LaAu3Zn2 (Cmcm) | r²SCAN | imaginary dielectric function ε2 (interband only) at 3 eV: 9.6 | imaginary dielectric function ε2 (interband only) at 5 eV: 6.5
Ni2RhZn4 (I4/mmm) | r²SCAN | imaginary dielectric function ε2 (interband only) at 0.5 eV: 47 | imaginary dielectric function ε2 (interband only) at 0.75 eV: 26 | imaginary dielectric function ε2 (interband only) at 1 eV: 32 | imaginary dielectric function ε2 (interband only) at 1.25 eV: 36 | imaginary dielectric function ε2 (interband only) at 1.5 eV: 27 | imaginary dielectric function ε2 (interband only) at 2 eV: 17
V3NiIr2 (Cmmm) | r²SCAN | imaginary dielectric function ε2 (interband only) at 3 eV: 24 | imaginary dielectric function ε2 (interband only) at 5 eV: 10
Cu5AgAu2 (Pbam) | r²SCAN | imaginary dielectric function ε2 (interband only) at 3 eV: 7.0 | imaginary dielectric function ε2 (interband only) at 5 eV: 4.8